Computed values

Ta$_{4}$Mo$_{3}$Pt (Pmmm, orthorhombic) / r²SCAN / Bader volume averaged over Ta sites 14.8 Å³ / Bader volume averaged over Mo sites 17.5 Å³ / Bader volume averaged over Pt sites 21.1 Å³
Ca$_{3}$LaTl$_{4}$ (R$\bar{3}$m, rhombohedral) / r²SCAN / 5d-projected electron count per La site in the occupied bands 2.2 / band center ε_5d − E$_{F}$ of occupied La states -2.19 eV / 4f-projected electron count per La site in the occupied bands 0.2 / band center ε_4f − E$_{F}$ of occupied La states -0.97 eV / 6s-projected electron count per Tl site in the occupied bands 1.6 / band center ε_6s − E$_{F}$ of occupied Tl states -6.68 eV
BaPd$_{2}$SnAs (P4/nmm, tetragonal) / r²SCAN / ε$_{2}$^inter(3 eV) 6.2 / ε$_{2}$^inter(5 eV) 7.0
Li3CuO3 (P42/mnm), no spin / r²SCAN+U / bulk elastic modulus 86 GPa
Sc$_{2}$NiPd (P4/mmm, tetragonal) / r²SCAN / wavelength of the reflectance dip 440 nm / reflectance at the local minimum of the reflection spectrum 31 %
70.5ZrO$_{2}$-13.6Nb$_{2}$O$_{5}$-15.9HfO$_{2}$ glass (mol%) / r²SCAN+rVV10 (remark: a learned potential made the glass) / glass-limit thermal conductivity at 300 K from Cahill's formula 1.0 W m-1 K-1 / high-temperature amorphous limit of thermal conductivity (Cahill–Pohl) 1.2 W m-1 K-1 / longitudinal acoustic (LA) sound velocity v$_{LA}$ 5.54 km/s / transverse acoustic velocity 2.92 km/s
Ga$_{2}$GeSe (101) (I$\bar{4}$2d, tetragonal), outermost layer a half layer of Ga, subsurface Ge and, on the other side, outermost layer a half layer of Ga, subsurface Se / r²SCAN / mean surface energy γ 0.75 J/m² / half the trace of the mean surface stress tensor (tensile positive) 1.0 N/m
ZnO(0001) covered by RuB$_{2}$ / r²SCAN / interface energy 0.37 J/m²
In$_{2}$SiF$_{8}$ (C2/m, monoclinic) / r²SCAN+rVV10 shifted to the HSE06 gap / energy at which direct absorption first reaches 1 per micrometre 3.37 eV / theoretical energy difference ΔE (absorption onset minus band gap) 0.15 eV / energy at which direct absorption first reaches 10 per micrometre 3.78 eV / α$_{direct}$ at λ = 589 nm 0.00 per μm / maximum theoretical PV efficiency for a 0.5-micrometer-thick absorber (direct absorption only) 1.7 %
Cs2Mn3Te4 (Ibam) / r²SCAN+rVV10 / 1D u$_{rms}$(Cs) at 298 K 0.155 Å / 1D u$_{rms}$(Mn) at 298 K 0.129 Å / 1D u$_{rms}$(Te) at 298 K 0.129 Å
2H-CuAlO2 (P63/mmc) / the Bethe-Salpeter equation for an X-ray absorption spectrum (on r²SCAN's bands) / O K-edge XANES first-peak cross section (BSE) 1.04 Mb
Mg2AgZn16 (R3m) / r²SCAN / elastic tensor component C$_{11}$ 117 GPa / elastic tensor component C$_{12}$ 74.3 GPa / elastic tensor component C$_{13}$ 56.4 GPa / elastic tensor component C$_{33}$ 156 GPa / elastic tensor component C$_{44}$ 17.4 GPa / elastic tensor component C$_{14}$ 2.7 GPa
Ba$_{2}$FeTeO$_{6}$ (I4/mmm, tetragonal) / r²SCAN+U / E$_{hull}$ 16 meV/atom / density 6.68 g/cm³ / ΔE$_{f}$ with SOC -2.275 eV atom⁻¹
strontium magnesium tetrafluoride (SrMgF$_{4}$) (Cmc2$_{1}$, orthorhombic) / GW (G0W0 from r²SCAN) / theoretical E$_{gap}$ 11.7 eV
MgBeS$_{2}$ (I$\bar{4}$2d, tetragonal), Li-for-Be substitution / r²SCAN with HSE06 band edges (remark: further charges may be stable) / unpaired-electron count n$_{unp}$ at a net charge of 0 1 / unpaired-electron count n$_{unp}$ at a net charge of -1 0.00
Hf$_{2}$MnCo$_{6}$ (Fmmm, orthorhombic) / r²SCAN / DOS at E$_{F}$ with SOC 0.65 per eV per atom / cohesive energy with SOC 5.01 eV atom⁻¹
TiZn$_{5}$ (P2/m, monoclinic) / HSE / theoretical E$_{gap}$ 0.0 eV
C26H20Mn2N4O12P2 (P-1) / r²SCAN+rVV10 / conduction-band effective mass 3.00 m0
TlCuAsBr$_{6}$ (C2, monoclinic) / r²SCAN+rVV10 shifted to the HSE06 gap / n(589 nm) at 37° from the a axis 2.31 / RI at 589 nm (52° from the c axis) 2.49 / refractive index at 589 nm for light polarized at 17° to b 2.61
C$_{6}$H$_{6}$ClN$_{3}$ (P2$_{1}$/c, monoclinic) / r²SCAN+rVV10 / Bader volume averaged over C sites 9.5 Å³ / Bader volume averaged over H sites 4.1 Å³ / Bader volume averaged over N sites 17.2 Å³ / Bader volume averaged over Cl sites 34.4 Å³
CuBeGaSe$_{3}$ (Cm, monoclinic), free holes / r²SCAN+SOC (remark: The undoped crystal's own electrons and holes change the coefficient by 10 μV/K or more up to 10¹⁸ per cm³ at 900 K, and the second set's often at heavier doping and lower temperature too. Those values hang on the gap, and on giving electrons and holes the same relaxation time. r2SCAN usually makes a gap too narrow. HSE06 gives these bands a gap of 1.78 eV) / thermopower S with 1e+18 carriers/cm³ at 900 K 608 μV/K / thermopower S with 1e+19 carriers/cm³ at 900 K 478 μV/K / thermopower S with 1e+20 carriers/cm³ at 900 K 281 μV/K / thermopower S with 1e+21 carriers/cm³ at 900 K 96 μV/K
BaCaZnSb$_{2}$ (Cmc2$_{1}$, orthorhombic) / r²SCAN / conduction-band effective mass 0.28 m0
zircon (ZrSiO$_{4}$) / DD-r²SCANH with spin-orbit coupling / excess of the smallest direct bandgap over the fundamental bandgap at the DD-r2SCANH level 0.29 eV
LaPdSn3 (Pmn21) / r²SCAN / enthalpy of formation -0.7 eV atom⁻¹
wurtzite AlN (P63mc) / r²SCAN / ω$_{LO}$,max 924 cm⁻¹; vs experiment: zone-centre LO phonon 893 cm⁻¹ (wurtzite, A1)
K$_{2}$FeP$_{2}$S$_{6}$ (P2$_{1}$/c, monoclinic) / r²SCAN / E$_{hull}$ 0.0 meV/atom / cohesive energy 3.62 eV atom⁻¹ / density 2.38 g/cm³
PbCuAsS$_{3}$ (Pmn2$_{1}$, orthorhombic) / optB86b-vdW / enthalpy of formation -0.3 eV atom⁻¹
MgPb$_{3}$Sn$_{2}$Te$_{6}$ (P3m1, trigonal) / PET-OMAD-S (machine-learned potential) / lowest Γ-point phonon frequency excluding acoustic modes (imaginary reported as negative) 28.21 cm⁻¹
Ta$_{50}$Ir$_{50}$ glass / r²SCAN (remark: a learned potential made the glass; some cells are partly ordered; this method failed its lab check) / thermal conductivity at 300 K 4.12 W m-1 K-1 / electronic thermal conductivity κ$_{e}$ at T = 300 K 3.57 W m-1 K-1 / vibrational contribution to the thermal conductivity at 300 K 0.55 W m-1 K-1
Ti$_{4}$Sb$_{2}$P (Pbam, orthorhombic) / r²SCAN / 3d-projected electron count per Ti site in the occupied bands 3.0 / band center ε_3d − E$_{F}$ of occupied Ti states -1.70 eV / 5s-projected electron count per Sb site in the occupied bands 1.6 / band center ε_5s − E$_{F}$ of occupied Sb states -9.99 eV / 5p-projected electron count per Sb site in the occupied bands 3.7 / band center ε_5p − E$_{F}$ of occupied Sb states -3.33 eV
C$_{24}$H$_{16}$CoN$_{10}$Se$_{2}$ (P$\bar{1}$, triclinic) / r²SCAN+rVV10 / effective density of states in the valence band at 300 K 1.2e+20 cm⁻³ / valence-band separation E$_{v1}$ − E$_{v2}$ within the VBM spin channel 0.32 eV / energy separation between the spin-up and spin-down valence-band maxima 0.32 eV
CsZnAuSe2 (Cmme), (131) surface / r²SCAN / surface energy per unit area 0.3 J/m²